r2SCAN meta-GGA run on BaYP₂O₈ (P3̄m1, no. 164), substitutional N on the O site (N_O) (1-fold site), on 1 of 24 sublattice sites finished: density of electronic states g(E) within roughly 0.4 eV on either side of the Fermi level = 0.608 states/eV per atom
GGA-PBEsol run on Sc₂MnNi₂ (C2/m, no. 12), substitutional Fe on the Ni site (Fe_Ni), on 1 of 12 sublattice sites finished: cell parameter a = 6.370 Å, cell length b = 7.687 Å, cell parameter along the c axis = 3.975 Å, mean distance between the dopant and its 10 nearest neighbours = 2.597 Å, atomic volume change ΔΩ/Ω0 = -0.348 %
r2SCAN meta-GGA run on Y3Au2In9 (Immm) finished: interband contribution to ε2 at 3 eV = 17, interband contribution to ε2 at 5 eV = 4.9
G₀W₀@r²SCAN run on MgS (F4̄3m, no. 216) finished: bandgap calculated with G0W0 = 5.61 eV